Calculated properties

formula & symmetry & system & method & smallest eigenvalue of the HSE06 hole effective mass tensor [m₀] & largest eigenvalue of the HSE06 hole effective mass tensor [m₀] & assured HSE06 hole DOS effective mass [m₀] & HSE06 hole complexity factor & assured Nv*K* for holes (HSE06) & smallest HSE06-calculated vertical energy distance from the hole band to the next band near the VB edge [eV] \\
\hline
Rb3Y3Se4S2 & Cmcm, #63 & carriers: holes & hybrid DFT (HSE06) & 0.50 & 45.31 & 1.51 & 2.6 & 2.6 & 0.00 \\